Calculated properties

Q: What does r²SCAN+rVV10 give for Tl₃AsPo₃ (R3m, rhombohedral)?
A: The imaginary part of the interband dielectric function at 0.5 eV is 3.7, the imaginary part of the interband dielectric function at 0.75 eV is 5.9, the imaginary part of the interband dielectric function at 1 eV is 8.9, the imaginary part of the interband dielectric function at 1.25 eV is 9.9, the imaginary part of the interband dielectric function at 1.5 eV is 15 and the imaginary part of the interband dielectric function at 2 eV is 17.

Task: estimate the r²SCAN+rVV10 result for CsTlHgBr₄ (P2₁/m, monoclinic).
Answer: ΔE_hull 23 meV/atom, cohesive energy 2.50 eV/atom, crystal density 5.74 g cm⁻³ and formation enthalpy with spin-orbit coupling -1.075 eV/atom

Task: estimate the r2SCAN meta-GGA result for Zr₆Ni₁₆Si₇ G-phase.
Answer: Re(ε) at 633 nm 4.3 and Im(ε) at 633 nm 25

Q: What does r2SCAN meta-GGA give for V₄CoRu₅ (P4/mmm, tetragonal)?
A: The plasma frequency is 4.14 eV, the Fermi velocity v_F (rms) is 3.44 ×10⁵ m/s, the bulk resistivity × electron mean free path is 10.8 ×10⁻¹⁶ Ω m², the ħω_p,min is 2.96 eV, the ħω_p (max) is 4.61 eV and the ρ_0λ along the best axis is 8.59 ×10⁻¹⁶ Ω m².

Q: What does r²SCAN+U give for LiMn2TiO6 (P1)?
A: The 300 K effective density of valence-band states N_V is 1.8e+19 per cm³, the separation of the two highest valence bands in the VBM spin channel is 1.20 eV and the ΔE to VB top of opposite spin is 1.49 eV.

Task: estimate the r2SCAN meta-GGA result for Ca₂Sc₄As₃O₂ (I4/mmm, tetragonal).
Answer: unscreened plasma energy of the conduction electrons 2.61 eV, smallest principal value of unscreened ħω_p 0.81 eV, lowest plasmon energy 9.21 eV, solar energy absorption of an opaque layer 67 %, visible light transmission (VLT) through a 10 nm film 69 % and width of the hyperbolic frequency range 0.12 eV

Q: What does r2SCAN meta-GGA give for CrB2O6 (Ibam)?
A: The ΔE_hull is 86 meV/atom, the cohesive energy is 5.73 eV/atom and the crystal density is 2.95 g cm⁻³.

Q: What does PET-MAD-S 1.6 (machine-learned potential) give for TaTi₃SiC₂ (Cmcm, orthorhombic)?
A: The atomic volume is 12.8 Å^3/atom.